Task: estimate the DFT (r2SCAN) result for LaPt2B2C in I4/mmm.
Answer: elastic constant (C11) 277 GPa, elastic constant (C12) 184 GPa, elastic constant (C13) 141 GPa, elastic constant (C33) 328 GPa, elastic constant (C44) 74.4 GPa and elastic constant (C66) 137 GPa

Task: estimate the r2SCAN+U result for MnO7P2Zn in P-1, #2.
Answer: distance to the next valence band of its spin 0.00 eV

Q: What does r2SCAN+U give for C2NiO6Rb2 in R-3m, #166?
A: The electron mass (in the ab plane) is 2.7 m_e.

Q: What does DFT (r2SCAN) give for YbNiAl in P-62m?
A: The permittivity at 633 nm (ε1) is -5.3 and the permittivity at 633 nm (ε2) is 17.

Task: estimate the hybrid DFT (HSE06) result for holes in the valence band of strontium gallate in P21/c, #14 (remark: The holes are so heavy that they may hop rather than move in bands, which the calculation assumes).
Answer: Seebeck coefficient at 900 K (doping 1e+18 per cm³) 853 μV/K, Seebeck coefficient at 900 K (doping 1e+19 per cm³) 655 μV/K, Seebeck coefficient at 900 K (doping 1e+20 per cm³) 456 μV/K and Seebeck coefficient at 900 K (doping 1e+21 per cm³) 260 μV/K

Task: estimate the DFT (r2SCAN) result for Ba3LiO6Ru in R-3c, #167.
Answer: density 6.00 g/cm³, energy above competing phases -36 meV/atom and cohesive energy 5.20 eV/atom

Task: estimate the r2SCAN+U result for Sr3CrSb2O9 in P-3m1.
Answer: bulk modulus 160 GPa

Task: estimate the r2SCAN+rVV10 result for InSnBr4Cl in C2/m.
Answer: calculated least direct gap with spin-orbit coupling 2.76 eV